Simulation summary

Sn2IrMn5 (space group P4/mmm, tetragonal); r2SCAN; magnetization M 0.00 μB per atom
NbMoCo6 (space group P-6m2); MACE-MPA-0 (machine-learned potential); K0 233 GPa